First-principles data

yttrium tantalum gallium carbide (Y$_4$Ta$_2$Ga$_3$C$_3$) (space group C2/c) was studied in r2SCAN, where its electronic density of states at the Fermi level N(E$_F$) equals 0.28 per eV per atom.
KMoP$_2$O$_7$ (space group P2$_1$/c) was studied in r2SCAN+U and HSE06, where its maximum polar-mode LO frequency ω$_{LO}$ equals 1279 cm⁻¹.
Within HSE06+D3, titanite (CaTiSiO$_5$) (space group C2/c) is found to have a K$_0$ of 143 GPa. Experimentally, it has a bulk modulus of 131.4 GPa (titanite A2/a, isothermal, high-pressure A2/a phase, fit to data above 3.6 GPa, K' fixed at 4, high-pressure X-ray diffraction).
Within HSE06+SOC, hole transport in barium gold oxide (BaAu$_2$O$_4$) (space group I4$_1$/a) is found to have a Seebeck coefficient α for a doping density of 1e+18/cm³ at 900 K of 858 μV/K, a Seebeck coefficient α for a doping density of 1e+19/cm³ at 900 K of 660 μV/K, a Seebeck coefficient α for a doping density of 1e+20/cm³ at 900 K of 462 μV/K and a Seebeck coefficient α for a doping density of 1e+21/cm³ at 900 K of 265 μV/K.
NaLiBeGeSe$_4$ (space group I$\bar{4}$) (-1% axial strain in the [001] direction) was studied in revTPSS, where its reciprocal of the direction-averaged inverse hole effective mass equals 0.663 m0, its strain energy per atom equals 0.144 meV per atom and its uniaxial stress σ (positive in tension) equals -0.128 GPa.
Within r2SCAN, Ho$_2$Au intermetallic (space group Pnma) (remark: 4f levels left out) is found to have a calculated band gap in the presence of spin-orbit coupling of 0.00 eV.
Within r2SCAN+U, BaCr(AsO$_4$)$_2$ (space group C2/m) is found to have an electron effective mass of 3.40 m0.
TaNb$_6$Ag intermetallic (space group Pm$\bar{3}$) was studied in MACE-MPA-0 (machine-learned potential), where its volume equals 18.3 Å³ per atom.
Within PBEsol, ordered Sr$_{0.5}$Ca$_{0.5}$BiO$_3$ (space group R3) (-2.25% (10$\bar{1}$0) biaxial strain) is found to have a lowest optical phonon frequency at Γ (imaginary shown as negative) of 91.18 cm⁻¹, an ε$_∞$ (isotropic average) of 5.141 and a directionally averaged long-wavelength refractive index of 2.267.
Within r2SCAN+rVV10, cesium potassium yttrium arsenide (Cs$_2$KYAs$_2$) (space group Ibam) is found to have an average QTAIM charge of Cs of 0.70 e, an average QTAIM charge of K of 0.72 e, an average QTAIM charge of Y of 1.71 e and an average QTAIM charge of As of -1.91 e.
Interstitial F in amorphous HfAl2O5 (mean over sites) was studied in HSE06 (remark: this method failed its lab check; a learned potential made the glass), where its acceptor ionization energy (0/-1) equals 1.10 eV and its E$_{CBM}$ - E(0/-1) equals 4.63 eV.
rhombohedral BaBiO$_3$ was studied in r2SCAN+SOC, where its r2SCAN-calculated gap including spin-orbit effects equals 0.29 eV.
Within r2SCAN, MnPt5 (space group Cmmm) is found to have a density of states at the Fermi level with spin-orbit coupling of 0.82 per eV per atom and an E$_{coh}$ with spin-orbit coupling of 5.17 eV atom⁻¹.
Within r2SCAN with HSE06 band edges, Ho on Y's site in Ba2Y2O5 (space group C2/m) (in the growth that favours it most) is found to have a formation energy (charge 0, Fermi level at VBM) of 0.13 eV.
Within r2SCAN+SOC, W2NiB2 (space group Immm) (remark: The undoped crystal's own electrons and holes change the coefficient by 10 μV/K or more up to 10²¹ per cm³ at 300 K, up to 10²¹ at 600 K and up to 10²¹ at 900 K, and the second set's often at heavier doping and lower temperature too. Those values hang on the overlap, and on giving electrons and holes the same relaxation time. r2SCAN can close a real gap. HSE06 gives these bands no gap) is found to have a Seebeck coefficient S$_a$ of the undoped material at 300 K of 18 μV/K, a Seebeck coefficient S$_a$ of the undoped material at 600 K of 26 μV/K, a Seebeck coefficient S$_a$ of the undoped material at 900 K of 23 μV/K, a S$_b$ (undoped, 300 K) of 4 μV/K, a S$_b$ (undoped, 600 K) of 29 μV/K and a S$_b$ (undoped, 900 K) of 42 μV/K.
Nd$_7$S$_6$Cl$_9$(100) surface (space group P2/c) (outermost layer a half layer of Cl, subsurface Cl and Nd) was studied in r2SCAN+rVV10 (remark: 4f levels left out), where its tensile surface stress τ averaged over in-plane directions equals 0.1 N/m.